formula & space group & method & cell volume V (12 atoms) [Å³] \\
\hline
Ca$_2$Ni$_2$GaC & Immm, no. 71 & r²SCAN & 213.5 \\